Simulation summary

With DFT-r2SCAN, we obtain for cubic SnNiLi2 in F-43m a density ρ of 5.53 g/cm3, an energy above the convex hull of competing phases of 11 meV per atom, an E_coh per atom of 3.09 eV/atom and a N(EF) of 0.42 per eV per atom.

Calculations on La2O2Se in P-3m1 (temperature: 300) with Boltzmann equation in PET-MAD, on a structure that the potential relaxed and DFT didn't yield a MLIP-BTE ⟨κ_lat⟩ at 300 K of 8.24 W m-1 K-1, a κph at 300 K along the most thermally conductive direction, from the BTE using a machine learning potential (MLP) of 8.72 W m-1 K-1, a κL along the lowest-κ direction at 300 K (MLIP, BTE) of 7.30 W m-1 K-1, a ratio of maximum to minimum directional lattice thermal conductivity at 300 K from the Boltzmann transport equation with a machine learning interatomic potential of 1.19, an isotopically pure mean κL at 300 K (MLIP, BTE) of 8.38 W m-1 K-1 and a mode-averaged relative phonon linewidth ⟨Γ/ω⟩ (MLFF + BTE, 300 K) of 1.8 %.

With DFT-PBEsol, we obtain for rhombohedral TiBaO3 (biaxial ε∥ = +1.5%, (0001) plane) a lowest optical phonon frequency at Γ (imaginary shown as negative) of 152.2 cm^-1.

Calculations on PtCu2Au7AlO2 in P3m1 with r2SCAN+rVV10 yield a volume per atom of 14.4 Å³/atom.

Calculations on monoclinic NbMn2Li3O6 in C2/m with r2SCAN+U yield a formation energy per atom of -2.41 eV/atom.

Calculations on tetragonal Al2NaKTe4 in I-4 with DFT-HSE06 yield a calculated Eg (direct) of 2.69 eV.

With DFT-r2SCAN, we obtain for monoclinic TaPaO5 in C2/c a calculated Eg (direct) of 3.19 eV.

With DFT-r2SCAN, we obtain for tetragonal CuZrSiP in P4/nmm a density ρ of 5.83 g/cm3, an energy above the convex hull of competing phases of 14 meV per atom, an E_coh per atom of 5.20 eV/atom and a N(EF) of 0.14 per eV per atom.

With PET-OMAD-S (machine-learned potential), we obtain for cubic InLu3C in Pm-3m (remark: without LO-TO splitting) a maximum zone-center phonon frequency (no LO-TO splitting) of 388 cm^-1.

With DFT-r2SCAN, we obtain for orthorhombic Sc2LuCs3O6 in Pna21 a density ρ of 4.85 g/cm3, an energy above the convex hull of competing phases of 8 meV per atom and an E_coh per atom of 5.52 eV/atom.

Calculations on tetragonal ThYP2 in I41/amd with DFT-PBEsol yield a volume per atom of 23.4 Å³/atom.

Calculations on tetragonal HfSiS4 in I41/amd with DFT-PBEsol yield a calculated lowest direct band-gap energy E_dir of 1.812 eV.